DFT results

We ran GGA-PBEsol on tricobalt tetraselenide (C2/m, No. 12) and found that its unit cell volume (14 atoms) is 214.1 Å³.
We ran r²SCAN+U+rVV10 on KNaFeCl₄ (P2₁, No. 4) and found that its unit-cell volume (Z = 2) is 360.2 Å³.
We ran CHGNet 0.3.0 (machine-learned potential) on lanthanum hafnium oxide (C2/m, No. 12) and found that its cell volume V is 402.5 Å³ and its number of formula units Z is 2.
When Cs3BiTe3 (R3m) is calculated with GGA-PBEsol, the volume of the unit cell (hexagonal axes, 21 atoms) is 971.6 Å³.
When CaGe₄O₉ (P321, No. 150) is calculated with HSE06, the cell volume is 517.4 Å³ and the number of atoms in the cell is 42.
When LuTa₂Ge₂ (I4/mmm, No. 139) is calculated with GGA-PBEsol, the cell volume (10 atoms) is 185.9 Å³.
We ran r²SCAN on Zn₄SeS₃ (I4̄2m, No. 121) and found that its cell volume is 325.1 Å³ and its number of formula units Z is 2.
When Be₂As₂O₇ (Cmmm, No. 65) is calculated with GGA-PBEsol, the unit cell volume (22 atoms) is 208.8 Å³ and the volume per atom is 9.490 Å³.
We ran r²SCAN on CaMnSe₂ (P3̄m1, No. 164) and found that its cell volume is 92.52 Å³ and its number of formula units Z is 1.
When cesium zirconium iodide (Fm3̄m, No. 225) is calculated with GGA-PBEsol, the unit-cell volume is 1533 Å³ and the number of formula units Z is 4.
We ran rSCAN on bcc nickel and found that its cell volume V is 20.98 Å³ and its number of atoms in the cell is 2.
When NaScO2 (P63/mmc) is calculated with PET-OMAD-S (machine-learned potential), the cell volume is 93.71 Å³ and the number of formula units Z is 2.
When In₆AlP₃As₄ (R3m, No. 160) is calculated with MACE-MPA-0 (machine-learned potential), the conventional cell volume (hexagonal axes) is 909.6 Å³ and the number of atoms in the cell is 42.
When La₆P₂Se₃S (C2, No. 5) is calculated with PET-OMat-S (machine-learned potential), the conventional cell volume (24 atoms) is 663.6 Å³.
We ran r²SCAN+rVV10 on Rb₂RuCl₅ (P4/mmm, No. 123) and found that its cell volume is 231.3 Å³ and its number of atoms in the cell is 8.
We ran EAM (force field) on Co2Pt7 (P-31m) and found that its unit cell volume (Z = 1) is 126.9 Å³.
When K₂MgSn (P6₃/m, No. 176) is calculated with r²SCAN, the unit-cell volume is 959.5 Å³ and the number of formula units Z is 6.
When Ga₄BAs₅ (I4̄m2, No. 119) is calculated with HSE06, the unit cell volume (Z = 2) is 417.8 Å³ and the volume per atom is 20.89 Å³.
We ran r²SCAN on Ni₇Ge₄ (Imm2, No. 44) and found that its unit cell volume (22 atoms) is 264.9 Å³.
We ran PET-OMat-S (machine-learned potential) on Li₃AgPCl (R3m, No. 160) and found that its cell volume V (hexagonal axes, Z = 3) is 369.7 Å³.
When ScMn5Ga7 (Imm2) is calculated with r²SCAN, the volume of the unit cell (26 atoms) is 398.8 Å³ and the volume per atom is 15.34 Å³.
We ran PET-OMat-S (machine-learned potential) on CaAg₄Zn₂ (I4/mmm, No. 139) and found that its volume of the unit cell is 266.3 Å³ and its number of formula units Z is 2.
When YRu₂As₂ (I4/mmm, No. 139) is calculated with r²SCAN, the unit cell volume is 174.6 Å³ and the number of atoms in the cell is 10.
We ran r²SCAN+rVV10 on Th₂Bi (I4/mmm, No. 139) and found that its volume of the conventional unit cell is 379.2 Å³ and its number of atoms in the cell is 12.
When TaNb₂C₃ (P3̄m1, No. 164) is calculated with GGA-PBE, the conventional cell volume (6 atoms) is 68.23 Å³.
We ran r²SCAN on Ta₂Li (P2₁/m, No. 11) and found that its volume of the unit cell (Z = 2) is 107.7 Å³.
When h-BN-type magnesia is calculated with MACE-MPA-0 (machine-learned potential), the conventional cell volume (Z = 2) is 44.95 Å³ and the volume per atom is 11.24 Å³.
We ran LDA on Ag2B (P63/mmc) and found that its unit cell volume is 79.70 Å³ and its number of formula units Z is 2.
When GaAlSb₂ (R3m, No. 160) is calculated with GGA-PBE, the unit-cell volume (hexagonal axes) is 362.8 Å³, the number of atoms in the cell is 12 and the volume per atom is 30.24 Å³.
When Ba₃Hf₂SbO₉ (P3m1, No. 156) is calculated with r²SCAN, the volume of the unit cell (30 atoms) is 445.5 Å³.
We ran r²SCAN+rVV10 on Bi2InTe4 (R-3m) and found that its volume of the unit cell (hexagonal axes) is 699.1 Å³, its number of formula units Z is 3 and its volume per atom is 33.29 Å³.
We ran GGA-PBEsol on Li₂TlAsO₄ (I4̄2m, No. 121) and found that its unit cell volume (16 atoms) is 211.4 Å³ and its volume per atom is 13.22 Å³.